BLYP predicts that ordered Al0.4Ga0.6Sb0.4As0.6 (Cm, No. 8) (remark: doubtful: it includes the strain energy of another functional's geometry) has an E_mix (ref. Al5Sb2As3 and Ga5Sb2As3, both Cm) of -5.903 meV/atom.